Calculated properties

HSE06 with spin–orbit coupling gives SnSe2 (space group R-3m) a relaxation-time-normalized electrical conductivity of the undoped crystal at 600 K of 0.0023 ×10¹⁸ per Ω m s and a relaxation-time-normalized electrical conductivity of the undoped crystal at 900 K of 0.090 ×10¹⁸ per Ω m s.
HSE06 with spin–orbit coupling predicts that AgTaS3 (space group Cmcm) has an intrinsic σ/τ along the a axis at 300 K of 0.00027 ×10¹⁸ per Ω m s, an intrinsic σ/τ along the a axis at 600 K of 0.040 ×10¹⁸ per Ω m s, an intrinsic σ/τ along the a axis at 900 K of 0.27 ×10¹⁸ per Ω m s, a b-axis electrical conductivity per relaxation time σ/τ of the undoped material at 300 K of 0.00027 ×10¹⁸ per Ω m s, a b-axis electrical conductivity per relaxation time σ/τ of the undoped material at 600 K of 0.041 ×10¹⁸ per Ω m s and a b-axis electrical conductivity per relaxation time σ/τ of the undoped material at 900 K of 0.28 ×10¹⁸ per Ω m s.
HSE06 with spin–orbit coupling gives Cu2MgSnTe4 (space group I-42m) an intrinsic σ/τ along the a axis at 600 K of 0.0038 ×10¹⁸ per Ω m s, an intrinsic σ/τ along the a axis at 900 K of 0.079 ×10¹⁸ per Ω m s, an intrinsic electrical conductivity in the c direction divided by the relaxation time at 600 K of 0.0033 ×10¹⁸ per Ω m s and an intrinsic electrical conductivity in the c direction divided by the relaxation time at 900 K of 0.064 ×10¹⁸ per Ω m s.
r2SCAN with spin–orbit coupling gives Zn2VN3 (space group Cmc21) an intrinsic σ/τ along the a axis at 900 K of 0.0010 ×10¹⁸ per Ω m s, a b-axis electrical conductivity per relaxation time σ/τ of the undoped material at 900 K of 0.00064 ×10¹⁸ per Ω m s and an intrinsic electrical conductivity in the c direction divided by the relaxation time at 900 K of 0.00086 ×10¹⁸ per Ω m s.
HSE06 with spin–orbit coupling gives ScAl2CON (space group R-3m) a relaxation-time-normalized electrical conductivity of the undoped crystal at 600 K of 0.00035 ×10¹⁸ per Ω m s and a relaxation-time-normalized electrical conductivity of the undoped crystal at 900 K of 0.018 ×10¹⁸ per Ω m s.
r2SCAN with spin–orbit coupling predicts that Ca3AsP (space group P21/c) (remark: The undoped crystal's own electrons and holes change the coefficient by 10 μV/K or more up to 10¹⁸ per cm³ at 900 K, and the second set's often at heavier doping and lower temperature too. Those values hang on the gap, and on giving electrons and holes the same relaxation time. r2SCAN usually makes a gap too narrow. HSE06 gives these bands a gap of 1.48 eV) has a relaxation-time-normalized electrical conductivity of the undoped crystal at 600 K of 2.7e-05 ×10¹⁸ per Ω m s and a relaxation-time-normalized electrical conductivity of the undoped crystal at 900 K of 0.0032 ×10¹⁸ per Ω m s.
HSE06 with spin–orbit coupling gives Ag9GaS6 (space group P1) a relaxation-time-normalized electrical conductivity of the undoped crystal at 600 K of 0.0011 ×10¹⁸ per Ω m s and a relaxation-time-normalized electrical conductivity of the undoped crystal at 900 K of 0.035 ×10¹⁸ per Ω m s.
HSE06 with spin–orbit coupling gives Ag2AuAsS4 (space group I-4) a relaxation-time-normalized electrical conductivity of the undoped crystal at 600 K of 0.0013 ×10¹⁸ per Ω m s and a relaxation-time-normalized electrical conductivity of the undoped crystal at 900 K of 0.041 ×10¹⁸ per Ω m s.
r2SCAN with spin–orbit coupling gives Y4TiO4Se4 (space group C2/m) (remark: The undoped crystal's own electrons and holes change the coefficient by 10 μV/K or more up to 10¹⁸ per cm³ at 600 K and up to 10²⁰ at 900 K, and the second set's often at heavier doping and lower temperature too. Those values, of which some even have their sign reversed, hang on the gap, and on giving electrons and holes the same relaxation time. r2SCAN usually makes a gap too narrow. HSE06 gives these bands a gap of 1.18 eV) a relaxation-time-normalized conductivity at 300 K (undoped, third-highest principal value) of 2e-06 ×10¹⁸ per Ω m s, a relaxation-time-normalized conductivity at 600 K (undoped, third-highest principal value) of 0.0029 ×10¹⁸ per Ω m s and a relaxation-time-normalized conductivity at 900 K (undoped, third-highest principal value) of 0.034 ×10¹⁸ per Ω m s.
r2SCAN with spin–orbit coupling predicts that CuIn3Sb2Te2 (space group P-4m2) (remark: The undoped crystal's own electrons and holes change the coefficient by 10 μV/K or more up to 10¹⁹ per cm³ at 300 K, up to 10¹⁹ at 600 K and up to 10²⁰ at 900 K, and the second set's often at heavier doping and lower temperature too. Those values, of which some even have their sign reversed, hang on the gap, and on giving electrons and holes the same relaxation time. r2SCAN usually makes a gap too narrow) has a relaxation-time-normalized electrical conductivity of the undoped crystal at 300 K of 0.35 ×10¹⁸ per Ω m s, a relaxation-time-normalized electrical conductivity of the undoped crystal at 600 K of 0.98 ×10¹⁸ per Ω m s and a relaxation-time-normalized electrical conductivity of the undoped crystal at 900 K of 2.1 ×10¹⁸ per Ω m s.
r2SCAN with spin–orbit coupling predicts that CuAlTe2 (space group Pm) (remark: The undoped crystal's own electrons and holes change the coefficient by 10 μV/K or more up to 10¹⁸ per cm³ at 900 K, and the second set's often at heavier doping and lower temperature too. Those values hang on the gap, and on giving electrons and holes the same relaxation time. r2SCAN usually makes a gap too narrow. HSE06 gives these bands a gap of 1.30 eV) has a conductivity-to-relaxation-time ratio (undoped, most conductive direction, 600 K) of 0.00059 ×10¹⁸ per Ω m s, a conductivity-to-relaxation-time ratio (undoped, most conductive direction, 900 K) of 0.026 ×10¹⁸ per Ω m s, an intrinsic conductivity per relaxation time σ/τ at 600 K along the second most conductive axis of 0.00041 ×10¹⁸ per Ω m s, an intrinsic conductivity per relaxation time σ/τ at 900 K along the second most conductive axis of 0.019 ×10¹⁸ per Ω m s, a relaxation-time-normalized conductivity at 600 K (undoped, third-highest principal value) of 0.00027 ×10¹⁸ per Ω m s and a relaxation-time-normalized conductivity at 900 K (undoped, third-highest principal value) of 0.012 ×10¹⁸ per Ω m s.
r2SCAN with spin–orbit coupling gives KHgSb (space group P63/mmc) (remark: The undoped crystal's own electrons and holes change the coefficient by 10 μV/K or more up to 10¹⁸ per cm³ at 300 K, up to 10²⁰ at 600 K and up to 10²⁰ at 900 K, and the second set's often at heavier doping and lower temperature too. Those values, of which some even have their sign reversed, hang on the gap, and on giving electrons and holes the same relaxation time. r2SCAN usually makes a gap too narrow. HSE06 gives these bands a gap of 0.29 eV) an intrinsic σ/τ along the a axis at 300 K of 0.21 ×10¹⁸ per Ω m s, an intrinsic σ/τ along the a axis at 600 K of 2.4 ×10¹⁸ per Ω m s, an intrinsic σ/τ along the a axis at 900 K of 6.8 ×10¹⁸ per Ω m s, an intrinsic electrical conductivity in the c direction divided by the relaxation time at 300 K of 0.0099 ×10¹⁸ per Ω m s, an intrinsic electrical conductivity in the c direction divided by the relaxation time at 600 K of 0.095 ×10¹⁸ per Ω m s and an intrinsic electrical conductivity in the c direction divided by the relaxation time at 900 K of 0.21 ×10¹⁸ per Ω m s.